Calculated properties

According to r2SCAN, stannite CuZn2GaS4 has a cell volume V of 305.1 Å³ and a number of atoms in the cell of 16.

At the r2SCAN level, Au2HgP2 [#63] shows a unit-cell volume of 420.4 Å³ and a number of formula units Z of 4.